- GaLa₃Sb (P2₁/m): r²SCAN+rVV10 abs(C_Q) for Sb 38.7 MHz, highest NQR transition frequency for Sb 10.3 MHz
- C26H24Cl6Ga2P2 (P-1): r²SCAN+rVV10 average Bader volume per Ga atom 11.4 Å3, average Bader volume per C atom 11.8 Å3, average Bader volume per P atom 11.1 Å3, average Bader volume per H atom 6.6 Å3, average Bader volume per Cl atom 34.9 Å3
- Cd2Zn3Se5 (I-4m2): PBEsol (remark: without LO-TO splitting) maximum zone-center phonon frequency (no LO-TO splitting) 227 cm⁻¹
- CdPt₂Sc (I4̄m2): PBEsol softest optical mode frequency at q = 0 (negative if unstable) 89.10 cm⁻¹, ρ_ph(300 K) in the ab plane 8.855 uOhm cm, 300 K lattice-scattering resistivity along c 10.67 uOhm cm, electron-phonon mass enhancement parameter λ 0.168, electron mean free path λ (300 K) 19.02 nm
- hexagonal La₂O₃: rVV10 second-order elastic constant C33 132 GPa, second-order elastic constant C44 60.2 GPa, second-order elastic constant C66 40.0 GPa
- Ca₂YW₂O₁₂As (I4₁/a), temp. 300 K: r2SCAN 50% quantile of the κ_L-weighted phonon frequency distribution 58 cm⁻¹, 90% quantile of the κ_L-weighted phonon frequency distribution 252 cm⁻¹
- Li₆Rb₅B₁₁O₂₂ (C2): r2SCAN second-order elastic constant C11 86.0 GPa, second-order elastic constant C12 43.0 GPa, second-order elastic constant C13 26.9 GPa, second-order elastic constant C22 80.8 GPa, second-order elastic constant C23 40.7 GPa, second-order elastic constant C33 86.7 GPa
- Al₅Ga₃O₁₂ (C2/c): HSE06 computed E_g 4.91 eV